Computed values

[PBEsol] calcite-type GaBO3 (remark: without LO-TO splitting): highest zone-center phonon = 1232 cm-1
[PBEsol+DMFT at 600 K with a fixed double counting, paramagnetic] nickel tantalum selenide (Ni2TaSe3) (P21/m, #11): paramagnet's gap by DMFT = 0.0 eV, mass enhancement by DMFT = 1.5, electronic heat capacity coefficient γ by DMFT, per formula unit = 13.7 mJ/(mol K²), largest instantaneous local moment along one axis by DMFT = 1.04 μB, paramagnet's largest lasting local moment along one axis by DMFT = 0.2 μB
[r2SCAN] ScTaReIr intermetallic (F-43m, #216): volume = 16.3 Å³/atom
[PBE0] lime (CaO), under 10 GPa: calculated band gap = 6.42 eV [experiment: CaO (Fm-3m) at ambient pressure: band gap 6.9 eV (direct, from optical data)]